## Hf6In2N [P-3m1]
r2SCAN meta-GGA results
Fermi-level density of states g(EF) in the presence of SOC: 0.64 per eV per atom

## Rb2Au3Tl [Pmma]
r2SCAN meta-GGA results
Fermi-level density of states g(EF) in the presence of SOC: 0.10 per eV per atom

## Ca6Au2S [P2_1/c]
r2SCAN meta-GGA results
Fermi-level density of states g(EF) in the presence of SOC: 0.63 per eV per atom

## Rh4Sn3P [Pm]
r2SCAN meta-GGA results
Fermi-level density of states g(EF) in the presence of SOC: 0.45 per eV per atom

## Sr2CoIrSi2 [P-4m2]
r2SCAN+rVV10 results
Fermi-level density of states g(EF) in the presence of SOC: 0.47 per eV per atom

## Ba2Au7Ga [P-4m2]
r2SCAN meta-GGA results
Fermi-level density of states g(EF) in the presence of SOC: 0.32 per eV per atom

## Ta2PtSe4S2 [C2/m]
r2SCAN+rVV10 results
Fermi-level density of states g(EF) in the presence of SOC: 0.14 per eV per atom

## Fe3Rh4Sn [P4/mmm]
r2SCAN meta-GGA results
Fermi-level density of states g(EF) in the presence of SOC: 0.36 per eV per atom

## Ca6LaTe8 [Fm-3m]
r2SCAN+rVV10 results
Fermi-level density of states g(EF) in the presence of SOC: 0.33 per eV per atom

## SrAu3In4 [P4/mmm]
r2SCAN meta-GGA results
Fermi-level density of states g(EF) in the presence of SOC: 0.38 per eV per atom

## ScMgPdPt [F-43m]
r2SCAN meta-GGA results
Fermi-level density of states g(EF) in the presence of SOC: 0.48 per eV per atom

## YMg4Pt [Pmma]
r2SCAN meta-GGA results
Fermi-level density of states g(EF) in the presence of SOC: 0.47 per eV per atom
binding energy per atom relative to free atoms (SOC included): 3.15 eV per atom

## Sb5Se8 [F-43m]
r2SCAN+rVV10 results
Fermi-level density of states g(EF) in the presence of SOC: 0.42 per eV per atom

## Am5V2O12 [C2/m]
r2SCAN+U results
Fermi-level density of states g(EF) in the presence of SOC: 0.59 per eV per atom

## Na4ThNp3S8 [R-3m]
r2SCAN meta-GGA results
Fermi-level density of states g(EF) in the presence of SOC: 0.32 per eV per atom

## BaMg4Au [Pmma]
r2SCAN meta-GGA results
Fermi-level density of states g(EF) in the presence of SOC: 0.63 per eV per atom

## InSbTe4 [C2/m]
r2SCAN+rVV10 results
Fermi-level density of states g(EF) in the presence of SOC: 0.46 per eV per atom

## CuAu8Si2 [Immm]
r2SCAN meta-GGA results
Fermi-level density of states g(EF) in the presence of SOC: 0.29 per eV per atom

## SrPtSb2 [P2_1/m]
r2SCAN+rVV10 results
Fermi-level density of states g(EF) in the presence of SOC: 0.30 per eV per atom

## PtGaCrO6 [P4_2nm]
r2SCAN meta-GGA results
Fermi-level density of states g(EF) in the presence of SOC: 0.10 per eV per atom

## BaAg2AuBr8 [P-1]
r2SCAN+rVV10 results
Fermi-level density of states g(EF) in the presence of SOC: 0.29 per eV per atom

## MnPd6Te [P4/mmm]
r2SCAN meta-GGA results
Fermi-level density of states g(EF) in the presence of SOC: 0.64 per eV per atom

## Pd2Au3In [Fddd]
r2SCAN meta-GGA results
Fermi-level density of states g(EF) in the presence of SOC: 0.31 per eV per atom

## Ca3Y3Pt4 [Amm2]
r2SCAN meta-GGA results
Fermi-level density of states g(EF) in the presence of SOC: 0.54 per eV per atom
binding energy per atom relative to free atoms (SOC included): 4.90 eV per atom

## Ti3TaAl2 [P-3m1]
r2SCAN meta-GGA results
Fermi-level density of states g(EF) in the presence of SOC: 1.03 per eV per atom
binding energy per atom relative to free atoms (SOC included): 5.12 eV per atom

## RuIrGaAl [Pmmm]
r2SCAN meta-GGA results
Fermi-level density of states g(EF) in the presence of SOC: 0.33 per eV per atom

## NaNiUSe3 [Cmcm]
r2SCAN meta-GGA results
Fermi-level density of states g(EF) in the presence of SOC: 0.40 per eV per atom

## Hf4C3S [P63/mmc]
r2SCAN meta-GGA results
Fermi-level density of states g(EF) in the presence of SOC: 0.22 per eV per atom
binding energy per atom relative to free atoms (SOC included): 7.51 eV per atom

## Sr2PdAu3Bi4 [P-4m2]
r2SCAN+rVV10 results
Fermi-level density of states g(EF) in the presence of SOC: 0.27 per eV per atom

## Hf2Pd3Zn2 [C2/m]
r2SCAN meta-GGA results
Fermi-level density of states g(EF) in the presence of SOC: 0.40 per eV per atom

## TiWMnFe [F-43m]
r2SCAN meta-GGA results
Fermi-level density of states g(EF) in the presence of SOC: 0.60 per eV per atom
binding energy per atom relative to free atoms (SOC included): 5.02 eV per atom

## CaLa2Ni8Pt [R-3m]
r2SCAN meta-GGA results
Fermi-level density of states g(EF) in the presence of SOC: 0.58 per eV per atom
binding energy per atom relative to free atoms (SOC included): 4.61 eV per atom